Calculations on a Mg substitutional on Na in Na2 O7 Sb4 (C2/c) (optimal growth conditions for forming the defect) with r²SCAN with HSE06 band edges yield an E_form (EF at midgap) of 0.95 eV.